DFT results

compound & symmetry & case & functional & remark & result \\
\hline
rhombohedral HgInAsSe & R3m, rhombohedral & - & r2SCAN+rVV10 & - & percent change in lattice parameter a per 1% change in volume 0.36; Δc/c (%) per 1% ΔV/V 0.28 \\
Cu2MgSnS4 & I-42m & - & r²SCAN & - & VB1–VB2 splitting 0.00 eV \\
tetragonal ordered Ba$_{0.25}$Sr$_{0.75}$ & P4/mmm, tetragonal & - & r²SCAN & - & η$_Q$(Ba) 0.00 \\
tetragonal V$_8$Tc intermetallic & I4/mmm, tetragonal & - & r²SCAN & - & shear elastic modulus 50 GPa; modulus of elasticity in tension 140 GPa \\
orthorhombic Ag$_2$AsOF$_5$ & Imm2, orthorhombic & - & HSE & - & computed bandgap energy 3.28 eV \\
PdSe & P42/m & holes & r2SCAN + spin-orbit coupling & The undoped crystal's own electrons and holes change the coefficient by 10 μV/K or more up to 10²⁰ per cm³ at 300 K, up to 10²¹ at 600 K and up to 10²¹ at 900 K, and the second set's often at heavier doping and lower temperature too. Those values, of which some even have their sign reversed, hang on the overlap, and on giving electrons and holes the same relaxation time. r2SCAN can close a real gap. HSE06 gives these bands a gap of 0.29 eV & max. power factor/τ (T = 300 K) 10 ×10¹⁰ W/(m K² s); max. power factor/τ (T = 600 K) 17 ×10¹⁰ W/(m K² s); max. power factor/τ (T = 900 K) 12 ×10¹⁰ W/(m K² s) \\
tetragonal La$_2$Pd$_2$Au intermetallic & P4/mbm, tetragonal & - & r²SCAN & - & average Bader charge of La 1.50 e; average Bader charge of Pd -1.01 e; average Bader charge of Au -0.99 e \\
orthorhombic yttrium molybdate & Pba2, orthorhombic & at 300 K & r²SCAN & - & frequency at 50% cumulative lattice thermal conductivity 33 cm^-1 \\
InP/ZnS0.375Te0.625 on InP(110) & - & - & HSE06 + spin-orbit coupling & - & valence band step from ZnS$_{0.375}$Te$_{0.625}$ to InP -0.110 eV; computed band gap E$_g$ of InP 1.38 eV; computed band gap E$_g$ of ZnS$_{0.375}$Te$_{0.625}$ 1.79 eV \\
tetragonal NH$_4$AgMoS$_4$ & I$\bar{4}$, tetragonal & conduction-band electrons & HSE06 + spin-orbit coupling & - & maximum PF/τ at room temperature with a Seebeck coefficient of at least 100 μV/K in magnitude 7.7 ×10¹⁰ W/(m K² s) \\
rhombohedral Bi$_6$GeTe$_{10}$ & R$\bar{3}$m, rhombohedral & - & r2SCAN + spin-orbit coupling & The undoped crystal's own electrons and holes change the coefficient by 10 μV/K or more up to 10¹⁹ per cm³ at 300 K, up to 10²⁰ at 600 K and up to 10²⁰ at 900 K, and the second set's often at heavier doping and lower temperature too. Those values, of which some even have their sign reversed, hang on the gap, and on giving electrons and holes the same relaxation time. r2SCAN usually makes a gap too narrow. HSE06 gives these bands a gap of 0.02 eV & intrinsic carrier concentration at room temperature 2.1e+18 cm⁻³; intrinsic carrier concentration at 600 K 1.4e+19 cm⁻³; intrinsic carrier concentration at 900 K 4.2e+19 cm⁻³ \\
cubic copper hafnium nitride CuHf$_3$N$_4$ & Pm$\bar{3}$m, cubic & - & r²SCAN & - & electronic density of states near the Fermi level (within about 0.2 eV) 0.286 states/eV per atom \\
monoclinic La$_3$Au$_3$In$_8$ intermetallic & C2/m, monoclinic & - & r²SCAN & - & Bader volume averaged over La sites 24.2 Å3; Bader volume averaged over Au sites 27.4 Å3; Bader volume averaged over In sites 24.3 Å3 \\
tetragonal Hf$_9$In$_2$Al intermetallic & P4/mmm, tetragonal & neutral H at an interstitial site (H$_{\mathrm{i}}$), 24-atom cell & r²SCAN & - & largest displacement magnitude among host-lattice atoms 0.015 Å \\
Fe2Co3Zn & Cmmm & - & r²SCAN & - & Bader volume averaged over Fe sites 10.9 Å3; Bader volume averaged over Co sites 12.0 Å3; Bader volume averaged over Zn sites 11.4 Å3 \\
tetragonal lanthanum nickel antimonide LaNi$_4$Sb$_2$ & P4$_2$/mnm, tetragonal & - & r²SCAN & - & bare intraband plasma frequency ħω_p 2.97 eV; smallest principal Drude plasma energy ħω_p 2.86 eV; lowest plasmon energy 15.19 eV; plasmonic quality factor −ε$_1$/ε$_2$ at 633 nm 0.03; opaque-surface solar absorptance α$_{sol}$ 47 %; T$_{lum}$ (film thickness 10 nm) 31 % \\
MoSi2N4 on SnSe2 & - & - & r2SCAN+rVV10 with HSE06 band edges & this method failed a lab check: barrier for holes & valence band step from MoSi$_2$N$_4$ to SnSe$_2$ -0.504 eV \\
trigonal barium palladium plutonium oxide BaPdPuO$_6$ & P$\bar{3}$1c, trigonal & - & r²SCAN & - & V/N 16.2 Å³ per atom \\
hexagonal Hf$_3$Ru$_3$SiP$_2$ & P$\bar{6}$2m, hexagonal & - & r²SCAN & - & ρλ figure of merit along the worst transport axis 29.1 ×10⁻¹⁶ Ω m² \\
tetragonal titanium molybdenum silicide Ti$_5$MoSi$_2$ & P$\bar{4}$m2, tetragonal & - & PET-MAD-S 1.6 (machine-learned potential) & - & compression modulus 138 GPa \\
orthorhombic manganese palladium oxide MnPd$_2$O$_6$ & Pnnm, orthorhombic & - & r²SCAN & - & energy above the hull (EAH) 22 meV atom⁻¹; atomization energy per atom 4.11 eV atom⁻¹; ρ 6.71 g/cm3 \\
FeSn2(CN)6 & P-3 & - & r2SCAN+rVV10 & - & iron electric field gradient (V$_{zz}$) -0.78 ×10²¹ V/m²; η$_Q$(Fe) 0.00; tin electric field gradient (V$_{zz}$) -24.0 ×10²¹ V/m²; η$_Q$(Sn) 0.00; carbon electric field gradient (V$_{zz}$) -6.35 ×10²¹ V/m²; η$_Q$(C) 0.10 \\
largely disordered Cu3Tl on amorphous ZrO2 with 2 O/nm² between them & - & - & r2SCAN with HSE06 band edges & a learned potential made the glass; doubtful & hole Schottky barrier 3.326 eV \\
orthorhombic rubidium potassium aluminum fluoride RbKAlF$_5$ & Pmmm, orthorhombic & Tl atom occupying a K lattice site (Tl$_{\mathrm{K}}$), 1 in 4 & HISS+SOC & - & computed largest energy gap near the Fermi level 6.878 eV; computed occupied-unoccupied gap 6.878 eV \\
rhombohedral ordered Mg$_{0.875}$Zn$_{0.125}$O & R$\bar{3}$m, rhombohedral & - & r²SCAN & - & hole effective mass (harmonic mean over directions) 1.585 m_e \\
cubic RhGaSn intermetallic & F$\bar{4}$3m, cubic & - & r²SCAN & - & σ$_{abs}$/V for a small spherical nanoparticle in water at λ = 400–700 nm 21 μm²/μm³; σ$_{abs}$/V for a small spherical nanoparticle in water at λ = 700–1350 nm 4.9 μm²/μm³ \\
orthorhombic indium oxyfluoride & Pmmn, orthorhombic & - & r2SCAN+rVV10 & - & E$_{exf}$ 38.3 meV/Å²; exfoliation energy per atom 87 meV atom⁻¹; monolayer IP 8.20 eV; monolayer electron affinity χ 5.21 eV \\
monoclinic Sc$_4$BiTeSeS & P2/m, monoclinic & - & PET-OMAD-S (machine-learned potential) & - & V/N 21.6 Å³ per atom \\
TlPbGaF6 & P3 & - & r²SCAN & - & lowest optical phonon frequency at Γ (imaginary shown as negative) 57.84 cm^-1; relative permittivity ε$_r$ (electronic contribution, averaged over directions) 2.892; direction-averaged n(0) 1.701; Δn (n$_e$ − n$_o$) -0.064 \\
InAlSb (In fraction 0.125)/GaSb heterojunction, coherently strained to (001)-oriented GaSb & - & - & HSE06 + spin-orbit coupling & - & conduction band step from In$_{0.125}$Al$_{0.875}$Sb to GaSb -0.429 eV; valence band step from GaSb to In$_{0.125}$Al$_{0.875}$Sb -0.334 eV; computed band gap E$_g$ of In$_{0.125}$Al$_{0.875}$Sb 1.35 eV; computed band gap E$_g$ of GaSb 0.589 eV \\
hexagonal YPdCu$_4$ intermetallic & P$\bar{6}$m2, hexagonal & - & r²SCAN & - & compression modulus 129 GPa \\
tetragonal TiRu$_3$ intermetallic & I4/mmm, tetragonal & on the lattice of TiAl3 & r²SCAN & - & compression modulus 156 GPa \\